First-principles data

With r2SCAN+U, we obtain for Li2Fe3SbO8 in No. 186 a net moment of 0.00 μB per atom.
Calculations on MgZnSn2 in P4/mmm with DFT (r2SCAN) yield an energy of formation of 0.09 eV per atom.
Calculations on BaPdSn3 in No. 107 with DFT (r2SCAN) yield a highest mode slope of 6.0 cm-1/GPa, a highest mode Gruneisen parameter of 2.30, a least Gruneisen parameter of modes from 50 cm-1 of 0.8 and a bulk modulus of 61 GPa.
Calculations on LaOF (lanthanum oxyfluoride) in No. 129 with hybrid DFT (HSE06) yield a calculated band gap of 3.80 eV.
Calculations on single-layer WS2/TiN(100) with r2SCAN+rVV10 yield a unrelaxed work of separation of 0.620 J/m², a spacing of 2.99 Å, a work function of the contact of 2.89 eV and a change of vacuum level on adding the sheet of 1.09 eV.
Calculations on CuIn31O32 in No. 107 with DFT (r2SCAN) yield a shear modulus of 27 GPa and a Young's modulus of 73 GPa.
Calculations on BiVSbO6 in No. 15 with r2SCAN+U yield a bulk modulus of 147 GPa.
Calculations on HfAg4 in I4/m with DFT (r2SCAN) yield an elastic constant (C11) of 156 GPa, an elastic constant (C12) of 88.2 GPa, an elastic constant (C13) of 116 GPa, an elastic constant (C33) of 144 GPa, an elastic constant (C44) of 75.5 GPa and an elastic constant (C66) of 52.5 GPa.
Calculations on Cu12Al3Si in P4/mmm with DFT (r2SCAN) yield an energy of formation of -0.15 eV per atom.
With DFT (r2SCAN), we obtain for Mn3Rh3Pt2 in No. 65 an electrons per atom (filled shells, Mn 3d) of 5.5, a band centre from the Fermi level (filled shells, Mn 3d) of -2.99 eV, an electrons per atom (filled shells, Rh 4d) of 8.4, a band centre from the Fermi level (filled shells, Rh 4d) of -2.55 eV, an electrons per atom (filled shells, Pt 5d) of 9.0 and a band centre from the Fermi level (filled shells, Pt 5d) of -3.72 eV.
Calculations on LaZnFeSnO6 in No. 7 with r2SCAN+U yield a log moment slope with log volume of 0.05 and a hydrostatic bulk modulus of 137 GPa.
With r2SCAN+U+rVV10, we obtain for Cs2RbNiCl6 in No. 225 a nearest neighbours (Ni–Cl) of 2.32 Å, a nearest neighbours (Rb–Cl) of 3.01 Å and a nearest neighbours (Cs–Cl) of 3.79 Å.
Calculations on La4Pb2O in No. 139 with MACE-MPA-0 (machine-learned potential) yield a bulk modulus of 48 GPa.
With DFT (PBEsol), we obtain for FeNi5 in No. 65 a resistivity at 300 K (a) of 1.9 μΩ cm, a resistivity at 300 K (b) of 2.0 μΩ cm and a resistivity at 300 K (c) of 2.0 μΩ cm.
With DFT (PBEsol), we obtain for Ir_Pt (14-fold site) in Fe3Co3Pt2Ni2 in No. 6 (substitution level 1/6) a density of states within about 0.4 eV of the Fermi level of 0.990 states/eV per atom, a spin polarisation near the Fermi level of -39.57 %, a net spin moment of the cell of 46.37 μB and a largest spin moment on one atom of 2.822 μB.
Calculations on Hf2IrZn in No. 123 with DFT (r2SCAN) yield a nearest neighbours (Hf–Ir) of 2.82 Å and a nearest neighbours (Hf–Zn) of 2.85 Å.
Calculations on amorphous Ta1O1.52N0.65 on monolayer WS2 with DFT (r2SCAN) (remark: a learned potential made the glass; this method failed its lab check) yield an insulator density of 7.720 g/cm³ and an insulator's optical permittivity of 5.346.
Calculations on AgZnF3 in No. 167 with DFT (r2SCAN) yield a mean electron mass of 0.44 electron masses.
Calculations on GaAl3As4 in No. 38 with DFT (PBEsol) yield a lowest optical phonon at the zone centre (negative if imaginary) of 62.08 cm⁻¹, a mean lattice thermal conductivity at 300 K of 38.18 W/(m K) and a mean lattice thermal conductivity at 300 K with a single isotope of each element of 38.52 W/(m K).
With DFT (r2SCAN), we obtain for Ca2RhZn in No. 38 a shear modulus of 23.2 GPa, a Young's modulus of 59.1 GPa, a Poisson ratio of 0.27, a density of 4.30 g/cm³, a hydrostatic bulk modulus of 43.5 GPa and a universal anisotropy index of 0.13.
Calculations on Ba3B6O11F2 in No. 4 with DFT (r2SCAN) yield a mean electron mass of 0.72 electron masses.
Calculations on SiAs4Te7 in No. 164 with r2SCAN+rVV10 yield a mean Bader basin volume (Si) of 17.6 Å³, a mean Bader basin volume (As) of 20.7 Å³ and a mean Bader basin volume (Te) of 32.6 Å³.
With PET-MAD-S 1.6 (machine-learned potential), we obtain for K2CdSiTe4 in No. 121 a volume of 33.3 Å³ per atom.
Calculations on NbNi5Pd3 in No. 44 with MACE-MPA-0 (machine-learned potential) yield an energy of formation of -0.14 eV per atom.